First-principles data

Formula & Symmetry & System & Theory & Remark & Result \\
\hline
chalcopyrite BeSnAs2 & - & - & a thermal average over PBEsol's bands (fitted to HSE06's, with spin-orbit coupling) & - & conduction-band conductivity mass m*σ based on HSE06 band energies 0.330 m_e; hole conductivity effective mass (HSE06 bands) 0.353 m_e \\
MnFeB(011) slab & C2/m & - & r2SCAN & - & WF 4.77 eV \\
K2MnCl4Br2 & I4/mmm & -1.2% biaxial strain in the (001) plane & r2SCAN & - & V/N 26.7 Å³/atom \\
NaCd2AlS4 & I-42m & - & vdW-DF3-opt2 & - & electron effective mass m* 0.20 m_e \\
Tl2Mn2TiS6 & C2/m & - & HSE06 & - & calculated bandgap 0.00 eV \\
Fd-3m ZnAl2O4(111)/P63/mmc MoSe2(0001) stack & - & - & r2SCAN+rVV10 & - & closest atomic contact across the interface 2.38 Å \\
BaGeO3 & P212121 & self-trapped hole & r2SCAN & - & trapping energy 0.87 eV; energy level above the valence band maximum 2.24 eV; distortion energy E_dist 1.37 eV \\
ordered Cr2Se1.5S1.5 & R3 & at 600 K & r2SCAN & - & phonon thermal conductivity 4.4 W/(m K); isotopically pure lattice thermal conductivity 4.4 W/(m K); lattice thermal conductivity at a grain size of 100 nm 3.1 W/(m K); thermal diffusivity due to phonons 2.0 mm²/s; isochoric volumetric heat capacity 2.16 MJ/(m³ K); Cv-weighted anharmonic phonon linewidth as % of frequency 1.5 \\
CdO & Fm-3m & +2% biaxial strain in the (001) plane, other dimensions held & r2SCAN & - & mean nearest-neighbour distance 2.353 Å; minimum distance from O to its nearest neighbors 2.353 Å; maximum first-shell bond length around oxygen 2.400 Å \\
CdAs2 & I4122 & at 600 K & r2SCAN+rVV10 & - & median free path of the heat carriers 27 nm; median group velocity vg of the heat carriers 1.9 km s⁻¹; thermal-conductivity-weighted median phonon lifetime 13 ps \\
o-MAX TiMo2AlC2 & - & - & r2SCAN & - & V/N 12.1 Å³/atom \\
Ni2VSn & C2/m & (31-1) surface, ending in Ni2VSn over Ni2VSn & r2SCAN & - & shift of the outer Ni atoms toward the vacuum, relative to the slab midplane -0.21 Å; shift of the outer V atoms toward the vacuum, relative to the slab midplane -0.11 Å; shift of the outer Sn atoms toward the vacuum, relative to the slab midplane 0.32 Å \\
ScAsS & P4/nmm & - & r2SCAN & - & unscreened Drude ħω_p 5.44 eV; lowest of the three principal unscreened plasma energies 0.47 eV; lowest plasmon energy 19.49 eV; solar absorptance at zero transmittance 46 %; width of the hyperbolic frequency range 1.02 eV \\
K3Na3MnCl8 & R-3m & - & r2SCAN+U+rVV10 shifted to the HSE06 gap & - & long-wavelength refractive index 1.59; optical permittivity ε_opt 2.52; real part of the complex refractive index at 589 nm 1.61; long-wavelength Δn 0.005; birefringence Δn at 589 nm 0.005; Abbe number 47 \\
GaAs0.125P0.875/In0.0625Al0.9375P on GaP0.9375Sb0.0625(110) & - & - & HSE06 with spin–orbit coupling & - & conduction-band offset (In0.0625Al0.9375P minus GaAs0.125P0.875) -0.549 eV; valence-band offset (GaAs0.125P0.875 minus In0.0625Al0.9375P) 0.612 eV; calculated band gap of GaAs0.125P0.875 2.143 eV; calculated band gap of In0.0625Al0.9375P 2.207 eV \\
NbMo5N3 & P3m1 & - & HSE12s & - & density of electronic states g(E) within roughly 0.2 eV on either side of the Fermi level 0.371 states/eV per atom \\
CsEuAsS3 & P21/c & - & r2SCAN+rVV10 & - & 44 component of the elastic stiffness tensor in Voigt notation 14.9 GPa; 55 component of the elastic stiffness tensor in Voigt notation 10.0 GPa; 66 component of the elastic stiffness tensor in Voigt notation 14.2 GPa; 15 component of the elastic stiffness tensor in Voigt notation -2.2 GPa; 25 component of the elastic stiffness tensor in Voigt notation 1.3 GPa; 35 component of the elastic stiffness tensor in Voigt notation -6.0 GPa \\
SrZrPt2Zn2 & P-3m1 & - & r2SCAN & - & density of states at the Fermi level 0.64 per eV per atom \\
Na2ZnGe2Se6 & I4/mcm & on the r2SCAN+rVV10 structure & r2SCAN0 & - & calculated Eg^dir 3.28 eV \\
VCoCuAl & F-43m & - & r2SCAN & - & shear modulus 67.3 GPa; tensile modulus 178 GPa; lateral contraction ratio ν 0.32; density 6.86 g/cm^3; bulk modulus of elasticity 166 GPa; universal elastic anisotropy index 2.2 \\
KTb2I7 & C2/m & (11-1) surface, against: Si & r2SCAN+rVV10 & about 0.8 eV less on a face of like energy; 4f levels left out & surface semilocal ionization energy 5.77 eV; surface electron affinity Eea calculated with a semilocal XC functional 3.45 eV \\
Sc4AgS2 & Cmcm & - & r2SCAN & - & absorption cross section per unit volume of a small sphere in water from 400 to 700 nm 25 μm²/μm³; absorption cross section per unit volume of a small sphere in water from 700 to 1350 nm 7.8 μm²/μm³ \\
BiSc5Te4 & Immm & - & r2SCAN+rVV10 & - & V/N 25.5 Å³/atom \\
FeNiRh4Al2(101) slab & P4/mmm & half a layer of Rh termination above 2 Al & r2SCAN & - & WF 4.46 eV \\